Task: estimate the DFT (PBEsol) result for scandium oxide (space group #167).
Answer: unit cell volume (hexagonal axes, Z = 6) 347.2 Å³ and volume per atom 11.57 Å³

Task: estimate the r²SCAN+rVV10 result for PbAs₃ (space group #166).
Answer: unit cell volume (hexagonal axes, 24 atoms) 615.8 Å³

Q: What does PET-OMAD-S (machine-learned potential) give for Al₂GaSc₂N₅ (space group #160)?
A: The unit cell volume (hexagonal axes) is 363.8 Å³ and the number of formula units Z is 3.

Task: estimate the BEEF-vdW result for Cd₂ZnMgLi₄As₄ (space group #121).
Answer: unit cell volume 487.3 Å³ and number of formula units Z 2

Task: estimate the DFT-LDA result for SnAl₂CdO₆ (space group #187).
Answer: unit cell volume (10 atoms) 118.1 Å³

Task: estimate the optB86b-vdW result for InRbO (space group #12).
Answer: unit cell volume (Z = 4) 295.8 Å³

Task: estimate the r²SCAN+rVV10 result for alpha-magnesium chloride.
Answer: unit cell volume (hexagonal axes) 199.2 Å³ and number of formula units Z 3

Q: What does r2SCAN meta-GGA give for K2ClBr (space group R-3m)?
A: The unit cell volume (hexagonal axes) is 402.0 Å³, the number of atoms in the cell is 12 and the volume per atom is 33.50 Å³.

Task: estimate the HSE06 hybrid DFT result for LiSbO3 (space group Fddd).
Answer: unit cell volume (Z = 16) 946.4 Å³ and volume per atom 11.83 Å³

Q: What does r2SCAN meta-GGA give for Sr3Mg4Be2N6 (space group C2/m)?
A: The unit cell volume (Z = 2) is 390.3 Å³.

Task: estimate the r2SCAN meta-GGA result for TaSc2Ru3 (space group P4/mmm).
Answer: unit cell volume (Z = 1) 96.73 Å³

Q: What does MACE-MPA-0 (machine-learned potential) give for PbGeSi14 (space group P-42m)?
A: The unit cell volume (Z = 1) is 346.5 Å³.